Calculated properties

HSE predicts that Ca3Ga2O6 in I4/mmm has a calculated direct band gap of 4.152 eV.

r²SCAN+U predicts that LiMo$_{6}$Cl$_{13}$ (lithium molybdenum chloride) in P$\bar{1}$ has a shear modulus of elasticity of 4.7 GPa, a modulus of elasticity in tension of 11.8 GPa, a negative ratio of transverse to axial strain of 0.24, a density of 3.24 g/cm³, an incompressibility K of 5.7 GPa and a universal anisotropy of 5.4.

r²SCAN gives Gd$_{3}$Mg$_{2}$Au$_{3}$In intermetallic in Amm2 a plasma frequency ω$_{p}$ of 2.28 eV, an RMS Fermi velocity of 2.69 ×10⁵ m/s, a ρλ of 31.1 ×10⁻¹⁶ Ω m², a lowest plasma frequency ω$_{p}$ of 1.93 eV, a highest plasma frequency ω$_{p}$ in any direction of 2.74 eV and a best-axis ρλ of 22.5 ×10⁻¹⁶ Ω m².

GW (G0W0@r²SCAN) predicts that RhSbSe in P2$_{1}$3 has a quasi-particle pole strength at the valence band top of 0.77 and a quasiparticle renormalization factor Z at the CBM of 0.75.

r²SCAN+rVV10 predicts that the (10$\bar{1}$0) surface plane of MgCdTe$_{2}$ (magnesium cadmium telluride) in P3m1 (top layer MgTe, then CdTe, from the bulk band edges) has a conduction band minimum below the vacuum level of 3.89 eV.

HISS+SOC predicts that a (010)-oriented LaPSe surface in Pnma (slab thickness = 11.6 Å) has a conduction band minimum below the vacuum level of 4.38 eV.

DD-RSH-CAM predicts that the phosphorus vacancy in In$_{7}$GaP$_{8}$ (indium gallium phosphide) in F$\bar{4}$3m (16e site (0.88, 0.88, 0.88)) has a trap level E$_{t}$ − E$_{v}$ (+/0) of 1.13 eV, a trap depth E$_{c}$ − E$_{t}$ (+/0) of 0.33 eV, a trap level E$_{t}$ − E$_{v}$ (0/-) of 1.17 eV and a trap depth E$_{c}$ − E$_{t}$ (0/-) of 0.29 eV.

HSE06 + spin-orbit coupling predicts that p-type transport in Ca$_{3}$PbH$_{2}$ (calcium lead hydride) in Cmcm has a maximum S²σ/τ at 300 K of 4.1 ×10¹⁰ W/(m K² s), a maximum S²σ/τ at 600 K of 11 ×10¹⁰ W/(m K² s) and a maximum S²σ/τ at 900 K of 18 ×10¹⁰ W/(m K² s).

r²SCAN gives MoFe$_{4}$Ir intermetallic in F$\bar{4}$3m a CIE 1976 lightness of 84, a redness (a*) of -1, a b* of 2 and a CIELAB chroma C* of 3.

r²SCAN gives FrMnP (francium manganese phosphide) in P4/nmm a mean-field ordering temperature of 1130 K, a Curie-Weiss temperature θ$_{CW}$ of -2280 K, a total magnon bandwidth W$_{mag}$ of 132 meV and a slowest magnon speed of 10 km s⁻¹.

r²SCAN predicts that CaRu$_{2}$Sb$_{2}$ (calcium ruthenium antimonide) in I4/mmm has an avg. Bader vol. (Ca) of 14.9 Å3, an avg. Bader vol. (Ru) of 21.4 Å3 and an avg. Bader vol. (Sb) of 25.4 Å3.

r²SCAN+rVV10 gives Fm$\bar{3}$m SrF$_{2}$(111) with a P6$_{3}$/m Ti$_{3}$Se$_{4}$(10$\bar{1}$0) overlayer a shortest distance across the interface of 1.98 Å and a dipole potential step across the interface of 1.23 eV.